Calculated properties

- TaPtSi in F4̄3m, No. 216: DFT-LDA unit-cell volume (12 atoms) 205.8 Å³, volume per atom 17.15 Å³
- GeSb₂Te₄ (GST124) in R3m, No. 160: DFT-LDA volume of the unit cell (hexagonal axes, Z = 3) 630.9 Å³
- PtAgCu₂ in P4/mmm, No. 123: GGA-PBEsol volume of the unit cell 54.02 Å³, number of atoms in the cell 4
- K₂MnCl₆ (potassium hexachloromanganate(IV)) in Fm3̄m, No. 225: r²SCAN cell volume 911.9 Å³, number of formula units Z 4
- YScInN3 in P3m1: LAK cell volume 79.39 Å³, number of formula units Z 1
- BaPdGeSi2 in I4mm: WC unit cell volume (10 atoms) 202.0 Å³
- RbLiTa₂O₆ in R32, No. 155: SevenNet-l3i5 (machine-learned potential) cell volume (hexagonal axes) 384.5 Å³, number of formula units Z 3, volume per atom 12.82 Å³
- Hg2SSe in P-4m2: Stillinger-Weber (force field) unit cell volume 106.3 Å³, number of formula units Z 1
- MgHg2Te3 in P-3m1: PET-OMAD-S (machine-learned potential) volume of the unit cell 161.0 Å³, number of formula units Z 1, volume per atom 26.83 Å³
- Na₂GaAlO₄ in P3̄m1, No. 164: DFT-LDA unit cell volume 91.14 Å³, number of atoms in the cell 8
- Tm₄MnS₇ in Cm, No. 8: GGA-PBE cell volume (Z = 2) 510.5 Å³
- fcc nickel: rev-vdW-DF2 unit cell volume 42.55 Å³, number of atoms in the cell 4
- Rh₂Ni₄In₇Sn in Pm, No. 6: HSE unit-cell volume 264.1 Å³, number of formula units Z 1
- Eu3ScPt4 in P4/mmm: HSE cell volume V 176.7 Å³, number of atoms in the cell 8, volume per atom 22.09 Å³
- Cs3BaCa2Bi3 in Pmmn: r2SCAN+rVV10 unit cell volume (Z = 2) 856.4 Å³
- Co (cobalt) in Fm3̄m, No. 225: r²SCAN unit-cell volume 43.44 Å³, number of atoms in the cell 4, volume per atom 10.86 Å³
- Ta₂W₂Ru in P1̄, No. 2: HSE unit-cell volume (Z = 1) 80.48 Å³
- PtPd₅As in P4/mmm, No. 123: TM volume of the unit cell 107.7 Å³, number of atoms in the cell 7
- Hf₃Co₄Pd₂In₃ in I4/mmm, No. 139: r²SCAN unit cell volume (24 atoms) 384.7 Å³
- Na₄Ca₃Pb₂O₉ in C2/m, No. 12: r²SCAN cell volume (36 atoms) 470.2 Å³, volume per atom 13.06 Å³
- HfZrNi₄B₄ in Cmmm, No. 65: MACE-MPA-0 (machine-learned potential) volume of the conventional unit cell 207.3 Å³, number of formula units Z 2, volume per atom 10.37 Å³
- ThCd₂ in P6/mmm, No. 191: r2SCAN+D3(BJ)-ATM unit cell volume 75.17 Å³, number of formula units Z 1
- ZrCoAs in F4̄3m, No. 216: GGA-PBE volume of the conventional unit cell 199.1 Å³, number of atoms in the cell 12
- Ni2Au3Zn4 in C2/m: r²SCAN volume of the unit cell 254.5 Å³, number of atoms in the cell 18